Computed values

r²SCAN+rVV10 run on amorphous In₀.₅Ga₀.₂₈Zr₀.₂₂O₁.₆₁ (remark: a learned potential made the glass) finished: density = 6.200 g/cm³, Young's modulus = 114.618 GPa, mean coordination of the cations = 5.558, mean bond length = 2.095 Å, formation energy = -2.304 eV/atom
r²SCAN+rVV10 run on amorphous Ti₀.₇₅Si₀.₁₃W₀.₁₂O₂.₁₂ (remark: a learned potential made the glass) finished: density = 4.037 g/cm³, Young's modulus = 85.878 GPa, mean coordination of the cations = 5.151, mean bond length = 1.887 Å, formation energy = -3.068 eV/atom
r²SCAN run on rhombohedral Sr₃(BO₃)₂ (space group R-3c) finished: density = 4.26 g/cm³
r²SCAN+rVV10 run on AlNbO3 (space group P-6m2) finished: density = 5.50 g/cm³, energy above competing phases = 7 meV/atom, cohesive energy = 6.80 eV/atom
r²SCAN run on Ti3Pt2B4 (space group P-3m1) finished: density = 9.70 g/cm³, energy above competing phases = 129 meV/atom, cohesive energy = 6.50 eV/atom, states at Fermi level = 0.27 per eV per atom
r²SCAN+rVV10 run on tetragonal Cu₂SnPS₄F (space group P4/nmm) finished: density = 4.06 g/cm³, energy above competing phases = 291 meV/atom, cohesive energy = 3.62 eV/atom, states at Fermi level = 0.31 per eV per atom
r²SCAN run on tetragonal MgTaCN (space group P4/mmm) finished: density = 9.10 g/cm³, energy above competing phases = 126 meV/atom, cohesive energy = 6.28 eV/atom, states at Fermi level = 0.06 per eV per atom
r²SCAN+rVV10 run on triclinic Cu₄WSe₅ (copper tungsten selenide) (space group P-1) finished: density = 7.30 g/cm³, energy above competing phases = 41 meV/atom, cohesive energy = 4.12 eV/atom, states at Fermi level = 0.48 per eV per atom
r²SCAN run on orthorhombic Hf₂VN₄ (hafnium vanadium nitride) (space group Cmcm) finished: density = 9.75 g/cm³, energy above competing phases = 114 meV/atom, cohesive energy = 6.74 eV/atom, states at Fermi level = 0.17 per eV per atom
GGA-PBEsol run on delafossite CuAlO2 (space group R-3m) finished: density = 5.131 g/cm³, mean distance to the nearest neighbour = 1.868 Å, lattice constant a = 2.849 Å, lattice constant c = 16.93 Å, mean distance from the Al site to its 6 nearest neighbours = 1.908 Å [experiment: density = 5.104 g/cm³ (rhombohedral, X-ray), a = 2.858, c = 16.958 Å (delafossite)]
r²SCAN+rVV10 run on HP-Bi2O3 (space group P31c) finished: density = 9.99 g/cm³, energy above competing phases = 27 meV/atom, cohesive energy = 4.05 eV/atom [experiment: Bi2O3 (P21/c): cohesive energy = 1735.6 kJ/mol (298 K, standard enthalpy of atomisation); Bi2O3 (monoclinic, P21/c): density = 9200 kg/m³, or 9.2 g/cm³]
GGA-PBEsol run on pyrochlore Cd₂Ir₂O₇ finished: density = 9.31 g/cm³, energy above competing phases = -78 meV/atom, states at Fermi level = 0.79 per eV per atom
r²SCAN run on monoclinic Ti₅N₂ (titanium nitride) (space group C2/c) finished: density = 4.83 g/cm³, energy above competing phases = 30 meV/atom, cohesive energy = 5.93 eV/atom, states at Fermi level = 0.52 per eV per atom
r²SCAN run on trigonal RaPb₂P₂ (radium lead phosphide) (space group P-3m1) finished: density = 7.191 g/cm³, mean distance to the nearest neighbour = 2.877 Å, lattice constant a = 5.173 Å, lattice constant c = 6.998 Å, mean distance from the Pb site to its 4 nearest neighbours = 2.959 Å
r²SCAN run on B19 TiAu (space group Pmma) finished: density = 12.1 g/cm³
r²SCAN+rVV10 run on monoclinic SrZr₂VN₅ (strontium zirconium vanadium nitride) (space group P2₁/c) finished: density = 5.17 g/cm³, energy above competing phases = -24 meV/atom, cohesive energy = 6.39 eV/atom
r²SCAN run on cubic Ba₄MnNb₃O₁₂ (barium manganese niobium oxide) (space group Im-3m) finished: density = 6.40 g/cm³, energy above competing phases = 21 meV/atom, cohesive energy = 6.30 eV/atom, states at Fermi level = 0.17 per eV per atom
r²SCAN+U run on LiCo3Fe7GeO16 (space group R3m) finished: density = 5.02 g/cm³, energy above competing phases = 59 meV/atom
r²SCAN run on dolomite-type MgSn(BO₃)₂ finished: density = 4.51 g/cm³, energy above competing phases = -22 meV/atom, cohesive energy = 5.95 eV/atom
r²SCAN+U run on MgMo2O4 (space group Pnma) finished: density = 6.07 g/cm³, energy above competing phases = 101 meV/atom
r²SCAN+rVV10 run on tetragonal AgInI₂ (silver indium iodide) (space group I4/mcm) finished: density = 6.09 g/cm³, energy above competing phases = 52 meV/atom, cohesive energy = 2.57 eV/atom
r²SCAN run on rhombohedral Hg₇Se₅Te₂ (space group R3m) finished: density = 7.806 g/cm³, mean distance to the nearest neighbour = 2.696 Å, lattice constant a = 4.453 Å, lattice constant c = 76.33 Å, mean distance from the Hg site to its 4 nearest neighbours = 2.728 Å
r²SCAN+rVV10 run on kesterite-type Cu₂MgSnSe₄ finished: density = 5.14 g/cm³, energy above competing phases = 30 meV/atom, cohesive energy = 3.64 eV/atom [experiment: Cu2MgSnSe4 (tetragonal, I-42m): density = 5.197 g/cm³ (polycrystal, calculated from X-ray cell)]
r²SCAN run on orthorhombic Rh₃SbTe (space group Pmc2₁) finished: density = 9.53 g/cm³
r²SCAN+rVV10 run on amorphous Zr53Ta31Hf16 oxide (remark: a learned potential made the glass) finished: density = 7.079 g/cm³, Young's modulus = 142.749 GPa, mean coordination of the cations = 6.401, mean bond length = 2.091 Å, formation energy = -3.461 eV/atom
HSE run on Cd6ZnSe3Te4 (space group R3m) finished: density = 5.578 g/cm³, mean distance to the nearest neighbour = 2.691 Å, lattice constant a = 4.470 Å, lattice constant c = 76.76 Å, mean distance from the Zn site to its 4 nearest neighbours = 2.650 Å
r²SCAN run on Nb2AsSe2 (space group P63/mmc) finished: density = 6.78 g/cm³, energy above competing phases = 7 meV/atom, states at Fermi level = 0.56 per eV per atom
r²SCAN+rVV10 run on amorphous Al₀.₆₁La₀.₂₇Nb₀.₁₂O₁.₆₂ (remark: a learned potential made the glass) finished: density = 4.52 g/cm³
r²SCAN run on tetragonal Mn₂Si (manganese silicide) (space group P4/nmm) finished: density = 6.38 g/cm³, energy above competing phases = 228 meV/atom, cohesive energy = 3.83 eV/atom, states at Fermi level = 0.37 per eV per atom [experiment: Mn2Si (phase not stated): density = 6.2 g/cm³ (288 K)]
r²SCAN+U run on cubic V₂SiO₄ (space group Fd-3m) finished: density = 4.61 g/cm³
r²SCAN run on rhombohedral Pb₃Ge₁₁ (lead germanide) (space group R3m) finished: density = 6.330 g/cm³, mean distance to the nearest neighbour = 2.531 Å, lattice constant a = 4.204 Å, lattice constant c = 73.03 Å, mean distance from the Pb site to its 4 nearest neighbours = 2.678 Å
r²SCAN+rVV10 run on amorphous silicon boron aluminum oxynitride (B/(Si+B+Al) = 0.3, Al/(Si+B+Al) = 0.22, N/(N+O) = 0.35) (remark: a learned potential made the glass) finished: density = 2.566 g/cm³, Young's modulus = 122.599 GPa, mean coordination of the cations = 3.797, mean bond length = 1.654 Å, formation energy = -2.178 eV/atom